Simulation summary

| Crystal | Space group | System | Method | Cubic forces at classical thermal displacements percent of harmonic | Four phonon percent of heat carrying phonons scattering | Tunnelling percent of conductivity |
|---|---|---|---|---|---|---|
| ScGeMoO$_{6}$ | P4$_{2}$nm | 300 K | r2SCAN+U | 13 | 4 | 6 |
| AgRhSnS$_{4}$ | Imma | 600 K | DFT (r2SCAN) | 23 | 13 | 9 |
| Rb$_{3}$PS$_{4}$ | Pnma | 300 K | r2SCAN+rVV10 | 21 | 23 | 44 |
| La$_{2}$Mo$_{3}$O$_{12}$ | C2/c | 600 K | DFT (r2SCAN) | 20 | 22 | 56 |
| monoclinic Y$_{2}$WO$_{6}$ | - | 300 K | DFT (r2SCAN) | 13 | 3 | 11 |
| ordered Ge$_{0.5}$Si$_{0.5}$O$_{2}$ | I$\bar{4}$ | 300 K | DFT (r2SCAN) | 14 | 39 | 2 |
| schafarzikite-type MnSb$_{2}$O$_{4}$ | - | 300 K | r2SCAN+U | 17 | 20 | 13 |
| Ba$_{3}$MnUS$_{6}$ | R$\bar{3}$c | 600 K | r2SCAN+rVV10 | 25 | 7 | 22 |